Calculated properties

Within HSE06 with spin–orbit coupling, hole-type charge carriers in Mg1 O3 Sn2 [Pnma] is found to have a Seebeck coefficient at 900 K (doping 1e+18 per cm³) of 616 μV/K, a Seebeck coefficient at 900 K (doping 1e+19 per cm³) of 418 μV/K, a Seebeck coefficient at 900 K (doping 1e+20 per cm³) of 224 μV/K and a Seebeck coefficient at 900 K (doping 1e+21 per cm³) of 69 μV/K.

Hole-type charge carriers in In4 S3 [Pnnm] was studied in HSE06 with spin–orbit coupling, where its Seebeck coefficient at 900 K (doping 1e+18 per cm³) equals 584 μV/K, its Seebeck coefficient at 900 K (doping 1e+19 per cm³) equals 399 μV/K, its Seebeck coefficient at 900 K (doping 1e+20 per cm³) equals 215 μV/K and its Seebeck coefficient at 900 K (doping 1e+21 per cm³) equals 66 μV/K.